DFT results

When CuP2 in P21/c, #14 is calculated with vdW-DF2 (remark: it relaxed far from the starting structure), the unit cell volume (Z = 4) is 225.5 Å³ and the volume per atom is 18.79 Å³.
We ran PET-OMat-S (machine-learned potential) on Al2InP3 in P6322, #182 and found that its unit cell volume (12 atoms) is 217.0 Å³.
When Al8As7N in F-43m, #216 is calculated with r2SCANh, the unit cell volume (64 atoms) is 1331 Å³.
When HgS in R3m, #160 is calculated with r²SCAN, the unit cell volume (hexagonal axes) is 785.2 Å³ and the number of atoms in the cell is 30.
We ran r²SCAN on CuPt-ordered InGaP2 and found that its unit cell volume (hexagonal axes, 12 atoms) is 275.6 Å³.
We ran r²SCAN on Sc2Ta4Al3C3 in C2/c and found that its unit cell volume is 728.6 Å³, its number of atoms in the cell is 48 and its volume per atom is 15.18 Å³.
We ran r2SCAN+U on Li3MnAl2O6 in P-1, #2 and found that its unit cell volume (Z = 2) is 231.4 Å³.
When AuPd3In2 in Amm2, #38 is calculated with HSE, the unit cell volume is 204.6 Å³ and the number of atoms in the cell is 12.
We ran GGA-PBEsol on SnSi4CGe4 in Cm, #8 and found that its unit cell volume is 395.7 Å³ and its number of atoms in the cell is 20.
We ran BLYP on Ti2RhPtGa2 in P-6m2, #187 and found that its unit cell volume (Z = 1) is 95.38 Å³.
When CaSn3S4 in Cmmm, #65 is calculated with r²SCAN, the unit cell volume is 390.7 Å³ and the number of formula units Z is 2.
We ran r2SCAN+rVV10 on CsHg2ScCl6 in I-4m2 and found that its unit cell volume is 730.8 Å³ and its number of formula units Z is 2.
We ran r²SCAN on CuSi3P4 in Fmm2, #42 and found that its unit cell volume (Z = 4) is 572.8 Å³.
When HgHfPd in P4/nmm, #129 is calculated with HSEsol, the unit cell volume (Z = 2) is 111.8 Å³.
When WSn2S5Se in P3m1, #156 is calculated with vdW-DF3-opt2, the unit cell volume (Z = 1) is 194.0 Å³.
We ran PET-OMAD-S (machine-learned potential) on Rb2PdC2 in P-3m1, #164 and found that its unit cell volume is 128.9 Å³ and its number of atoms in the cell is 5.
When Pt2InGa3 in Pn-3m, #224 is calculated with r²SCAN, the unit cell volume is 223.8 Å³ and the number of formula units Z is 2.
When LiOH in P4/nmm, #129 is calculated with PBE+D3, the unit cell volume is 52.44 Å³ and the number of formula units Z is 2.
We ran LDA on YAlO3 in R32, #155 and found that its unit cell volume (hexagonal axes, 30 atoms) is 331.5 Å³ and its volume per atom is 11.05 Å³.
When ScNiCuGa in F-43m is calculated with r²SCAN, the unit cell volume is 222.7 Å³ and the number of formula units Z is 4.
When AlOCl in Pmmn, #59 is calculated with optB86b-vdW, the unit cell volume (6 atoms) is 89.82 Å³.
We ran r²SCAN on V2NAs in P63/mmc, #194 and found that its unit cell volume is 92.98 Å³ and its number of formula units Z is 2.
When α-MgCl2 in R-3m is calculated with PET-MAD-S 1.6+D3(BJ) (machine-learned potential), the unit cell volume (hexagonal axes) is 199.2 Å³ and the number of atoms in the cell is 9.
When AgZn2GaS4 in I-42m, #121 is calculated with GGA-PBEsol, the unit cell volume (Z = 2) is 320.8 Å³.
We ran SevenNet-l3i5 (machine-learned potential) on BaCu2Si in C2/m, #12 and found that its unit cell volume (Z = 2) is 173.1 Å³.
When TiTaWAl in P4mm is calculated with r²SCAN, the unit cell volume is 65.70 Å³, the number of formula units Z is 1 and the volume per atom is 16.42 Å³.
We ran GGA-PBEsol on Cr4RhPt in F-43m and found that its unit cell volume is 291.2 Å³ and its number of atoms in the cell is 24.
When NiAg2 in I4/mmm, #139 is calculated with GGA-PBEsol, the unit cell volume (Z = 2) is 86.91 Å³.
We ran GGA-PBEsol on B3SbN2As2 in P3m1, #156 and found that its unit cell volume (8 atoms) is 101.4 Å³ and its volume per atom is 12.67 Å³.
We ran r²SCAN on PaScOs2 in Fm-3m, #225 and found that its unit cell volume is 299.5 Å³ and its number of atoms in the cell is 16.
When Ta6WMo in I4/mmm, #139 is calculated with r²SCAN, the unit cell volume is 278.2 Å³, the number of formula units Z is 2 and the volume per atom is 17.39 Å³.
When Ti2Si in I4/mmm, #139 is calculated with r²SCAN, the unit cell volume (Z = 2) is 92.28 Å³.